| Compound | Space group | System | Method | Remark | E_form [eV/atom] |
|---|---|---|---|---|---|
| Cu2HfS3 | Pnma | non-spin-polarized | r2SCAN+rVV10 | - | -1.02 |
| Ca2Mg2Cu | Cmc21 | - | r²SCAN | - | -0.06 |
| SrBiCoSbO6 | Pc | - | r2SCAN+U | - | -1.91 |
| Ce5ThS6 | C2/m | - | r²SCAN | - | -2.29 |
| Ba2Sr2P2O | I4/mmm | - | r²SCAN | - | -1.81 |
| K2Li2HfS4 | C2/m | - | AM05 | doubtful: it includes the strain energy of another functional's geometry | -1.38 |
| Zn7Ni8PdO16 | R-3m | - | r2SCAN+U | - | -1.31 |
| LiInF4 | Pbcn | - | r2SCAN+rVV10 | - | -2.98 |
| MgFe4(PO4)4 | P1 | - | r2SCAN+U | - | -2.25 |
| titanium(IV) phosphide | Pnma | - | GGA-PBEsol | - | -0.93 |
| PbSi7N10 | Pc | - | r²SCAN | - | -1.10 |
| AuAg4Sn | C2/m | - | r²SCAN | - | -0.01 |
| MoCrGa | I4mm | - | r²SCAN | - | 0.00 |
| Ba2CuZn | R3m | - | r2SCAN+SOC | - | -0.12 |
| Tl6ReCl12 | R-3 | - | r2SCAN+rVV10 | - | -1.02 |
| Y3PSe2 | Immm | - | r²SCAN | - | -2.04 |
| LaSiSb | Cmcm | - | r²SCAN | - | -0.83 |
| C11H8Br2N4 | Cc | - | r2SCAN+rVV10 | - | 0.04 |
| CGe5 | P3m1 | - | HSE | doubtful: it includes the strain energy of another functional's geometry | 0.46 |
| Sr2SiS8O28 | P21/c | - | r²SCAN | - | -1.73 |
| triple perovskite barium cobalt tantalate | - | - | r²SCAN | - | -3.05 |
| rubidium hydroselenide | P21/m | - | r²SCAN | - | -0.83 |
| La2TaS6 | P21/c | - | r²SCAN | - | -1.76 |
| Li4Zn2SiGeS8 | C2 | - | GGA-PBEsol | - | -0.97 |